With HSE06 with r²SCAN's spin-orbit shift, we obtain for 1L-LaOBr/1L-arsenene a theoretical bandgap of arsenene of 2.12 eV and a theoretical bandgap of LaOBr of 5.54 eV.
With PBEsol, we obtain for MgCd3SSe3 [P3m1, No. 156] a CBM effective mass of 0.11 mₑ.
With r2SCAN, we obtain for La2PtCuAs2O2 [P-4m2, No. 115] a volumetric mass density of 8.11 g/cm³.
Calculations on Ca5Pd2Ga [I4/mcm, No. 140] with r2SCAN yield a K_0 of 39 GPa.
Calculations on SrWON2 [Pca2_1, No. 29] with r2SCAN yield an atomic volume of 13.0 Å3/atom.
Calculations on lithium hexafluorotantalate (LiTaF6) [Fm-3m, No. 225] with r²SCAN shifted to the HSE06 gap yield a long-wavelength refractive index of 1.44, a high-frequency dielectric constant ε_∞ of 2.09, an optical constant n at 589 nm of 1.45, a constringence of 67, a direct absorption edge (α = 1 μm⁻¹) of 8.53 eV and a theoretical blueshift of the absorption onset from the bandgap of 0.05 eV.
Calculations on Sr2GeO4 [Pnma] with r2SCAN yield a d_NN(Ge–O) of 1.73 angstrom and a d_NN(Sr–O) of 2.34 angstrom.
With r²SCAN + spin-orbit coupling, we obtain for holes in Na2H4Te2O7 [P-1, No. 2] a S at carrier concentration 1e+18 cm⁻³ and T = 900 K of 798 μV/K, a S at carrier concentration 1e+19 cm⁻³ and T = 900 K of 599 μV/K, a S at carrier concentration 1e+20 cm⁻³ and T = 900 K of 401 μV/K and a S at carrier concentration 1e+21 cm⁻³ and T = 900 K of 202 μV/K.
With r2SCAN, we obtain for YSc2 [Cmcm, No. 63] a V_zz at the Y nucleus of 1.20 ×10²¹ V/m² and a η_Q(Y) of 0.68.
Calculations on Tl5Te2Cl [I4/mcm, No. 140] with r²SCAN+rVV10 yield a CBM effective mass of 0.27 mₑ.
With r2SCAN, we obtain for magnesium nitride (Mg3N2) [P6_3/mmc, No. 194] (temperature: 300 K) a phonon frequency below which 50% of the heat is carried for a grain size of 100 nm of 159 cm^-1 and a phonon frequency below which 90% of the heat is carried for a grain size of 100 nm of 359 cm^-1.
With r²SCAN+rVV10, we obtain for AgZn2GaTe4 [I-42m] (at 300 K) an a-axis lattice thermal conductivity of 4.6 W m-1 K-1, a lattice thermal conductivity along the b axis of 4.6 W m-1 K-1 and a LTC along the c-axis of 4.2 W m-1 K-1.